Simulation summary

| Formula | Space group | Functional | Result |
|---|---|---|---|
| O8PtTi3 | Pmmm | HSE06 hybrid DFT | cell volume (Z = 1) 124.9 Å³ |
| Al2GaP3 | C2221 | GFN1-xTB (tight binding) | cell volume 522.0 Å³; number of atoms in the cell 24; volume per atom 21.75 Å³ |
| K2Re3Se6 | C2/c | r2SCAN meta-GGA | cell volume 2178 Å³; number of formula units Z 8 |
| PtTi | P4/mmm | r2SCAN meta-GGA | cell volume 30.52 Å³; number of formula units Z 1 |
| MoO5W | I4mm | CHGNet 0.3.0 (machine-learned potential) | cell volume 258.5 Å³; number of formula units Z 2 |
| MnCoB2 | P21/m | DFT (PBE) | cell volume 64.32 Å³; number of atoms in the cell 8; volume per atom 8.040 Å³ |
| Mn2Co5Ir13 | P4/mmm | r2SCAN meta-GGA | cell volume (20 atoms) 266.8 Å³; volume per atom 13.34 Å³ |
| Cu2O4ScY | R-3m | r2SCAN meta-GGA | cell volume (hexagonal axes, Z = 3) 337.0 Å³ |
| Cd2MgS2Se | Imm2 | DFT (PBEsol) | cell volume (Z = 2) 301.6 Å³; volume per atom 25.13 Å³ |
| Pd12TaY3 | P4/mmm | r2SCAN meta-GGA | cell volume 266.4 Å³; number of formula units Z 1 |
| Ta6Ti | R-3 | DFT (PBEsol) | cell volume (hexagonal axes) 367.3 Å³; number of atoms in the cell 21; volume per atom 17.49 Å³ |
| GeLiRhZr | F-43m | vdW-DF-C09 | cell volume 239.8 Å³; number of formula units Z 4 |
| Cr6Ir5Ru | Immm | r2SCAN meta-GGA | cell volume (24 atoms) 325.9 Å³ |
| Cr2Se5Zr | C2/m | r2SCAN+rVV10 | cell volume 695.0 Å³; number of formula units Z 4; volume per atom 21.72 Å³ |
| fluorite-type Cl2Sr | Fm-3m | LAK | cell volume (Z = 4) 344.5 Å³ |
| Ge2Si5Sn5 | P3m1 | DFT-LDA | cell volume 304.3 Å³; number of atoms in the cell 12 |
| RbKSc2S4 | P-6m2 | DFT (PBEsol) | cell volume 182.7 Å³; number of atoms in the cell 8 |
| YZrSb | P4/nmm | HSE06 hybrid DFT | cell volume (Z = 2) 151.7 Å³ |
| Pb15Se16Sr | Im-3m | r2SCAN+rVV10 | cell volume 1860 Å³; number of formula units Z 2 |
| NbCuGaAl | Pmmm | r2SCAN meta-GGA | cell volume (4 atoms) 58.68 Å³ |
| AuPb4Pd | P4/nbm | r2SCAN meta-GGA | cell volume 300.8 Å³; number of atoms in the cell 12; volume per atom 25.07 Å³ |
| AuCaSi | Imm2 | r2SCAN meta-GGA | cell volume (Z = 4) 240.4 Å³; volume per atom 20.03 Å³ |
| BrIN2Sr4 | R-3m | r2SCAN+rVV10 | cell volume (hexagonal axes) 608.4 Å³; number of formula units Z 3 |
| B6O12U | R-3 | r2SCAN meta-GGA | cell volume (hexagonal axes, 57 atoms) 656.6 Å³ |